Simulation summary

At the DFT-r2SCAN level, langasite-type CTGS shows a volume of the unit cell (23 atoms) of 283.1 Å³.
According to MACE-MPA-0 (machine-learned potential), ZnTl2SnP4 (space group I-42m) has a cell volume V (Z = 2) of 406.8 Å³ and a volume per atom of 25.43 Å³.
At the SevenNet-0 (machine-learned potential) level, Pt4Co4Ge (space group I4/mmm, #139) shows a volume of the unit cell of 244.4 Å³, a number of atoms in the cell of 18 and a volume per atom of 13.58 Å³.
At the r²SCAN+U level, nickel metavanadate (NiV2O6) (space group C2/m, #12) shows a conventional cell volume (Z = 2) of 198.7 Å³.
At the PBE+D3(BJ) level, WSSe (space group P-6m2) shows a unit cell volume of 111.5 Å³ and a number of atoms in the cell of 6.
According to DFT-PBEsol, Ag2InSbSe4 (space group Cccm, #66) has a unit cell volume of 711.4 Å³, a number of formula units Z of 4 and a volume per atom of 22.23 Å³.
According to r²SCAN+rVV10, Mo2CuRh (space group I4/mmm, #139) has a unit cell volume (8 atoms) of 111.5 Å³.
At the DFT-r2SCAN level, NbAu4 (space group I4/m, #87) shows a unit cell volume (10 atoms) of 174.7 Å³.
According to r²SCAN+rVV10, C18H20N2O4S2 (space group P-1, #2) has a unit cell volume of 428.3 Å³ and a number of atoms in the cell of 46.
At the revPBE+D3 level, O3-LiVO2 shows a cell volume V (hexagonal axes) of 99.96 Å³ and a number of formula units Z of 3.
According to DFT-r2SCAN, CaSn(PO4)2 (space group C2/m, #12) has a conventional cell volume (24 atoms) of 302.9 Å³.
At the DFT-PBEsol level, InBiSe2 (space group C2/c) shows a unit-cell volume of 444.6 Å³, a number of formula units Z of 4 and a volume per atom of 27.79 Å³.
According to DFT-PBEsol, BiRuO3 (space group R3c, #161) has a unit cell volume (hexagonal axes, Z = 6) of 353.6 Å³.
At the DFT-PBEsol level, Sc6Se5 (space group C2/m, #12) shows a cell volume of 454.6 Å³ and a number of formula units Z of 2.
At the PET-OMat-S (machine-learned potential) level, Pb2MgSe3 (space group Immm, #71) shows a cell volume of 325.1 Å³ and a number of formula units Z of 2.
According to r²SCAN+U+rVV10, Ni3Fe2(SeO3)6·2H2O (space group P-1, #2) has a volume of the unit cell of 414.1 Å³ and a number of formula units Z of 1.
According to SevenNet-l3i5 (machine-learned potential), Cs2FCl (space group P4/mbm, #127) has a unit-cell volume of 276.5 Å³ and a number of formula units Z of 2.
At the r²SCAN+rVV10 level, ordered SrI0.5Cl1.5 (space group Amm2, #38) shows a cell volume of 433.3 Å³, a number of atoms in the cell of 12 and a volume per atom of 36.11 Å³.
At the DFT-r2SCAN level, PbLaLuS4 (space group Pnma) shows a unit cell volume (28 atoms) of 696.6 Å³.
At the rVV10 level, MoPBr (space group P-6m2, #187) shows a unit cell volume (Z = 2) of 118.2 Å³.
According to DFT-r2SCAN, Cr3Rh5 (space group Amm2, #38) has a unit-cell volume (Z = 2) of 216.6 Å³.
At the DFT-r2SCAN level, Li6Ge2O7 (space group P21/c) shows a unit-cell volume of 600.6 Å³, a number of formula units Z of 4 and a volume per atom of 10.01 Å³.
At the DFT-HSE06 level, SrVAlS4 (space group P4/nbm, #125) shows a volume of the conventional unit cell (Z = 2) of 339.4 Å³ and a volume per atom of 24.24 Å³.
At the PBE+U level, Na5Mn7O16 (space group P2/m) shows a unit-cell volume of 327.6 Å³ and a number of formula units Z of 1.
According to DFT-PBEsol, TaMnRu2 (space group P4/mmm, #123) has a conventional cell volume (Z = 1) of 57.08 Å³.
According to DFT-r2SCAN, Mn2Co3Al (space group Cmmm, #65) has a volume of the conventional unit cell (12 atoms) of 136.6 Å³.
At the DFT-PBEsol level, Au5AsS4 (space group P-1, #2) shows a conventional cell volume of 193.4 Å³ and a number of formula units Z of 1.
According to DFT-r2SCAN, CoPt (space group Pm-3m, #221) has a unit-cell volume of 27.67 Å³ and a number of formula units Z of 1.
According to DFT-r2SCAN, Hf4PdPt (space group P4/mmm) has a unit-cell volume of 115.7 Å³ and a number of formula units Z of 1.
At the MS2 level, bismuth antimonide (BiSb) (space group P6_3/mmc, #194) shows a volume of the conventional unit cell (Z = 2) of 125.4 Å³.
At the revPBE+D3 level, Zr2Co (space group I4/mcm, #140) shows a unit cell volume (Z = 4) of 208.6 Å³.
According to DFT-PBEsol, Au8Li (space group I4/mmm) has a volume of the unit cell of 297.6 Å³ and a number of formula units Z of 2.